First-principles data

- Ti3FeAl4 (space group P4/mmm), on the lattice of Mn3FeAl4: AM05 theoretical band gap 0.0 eV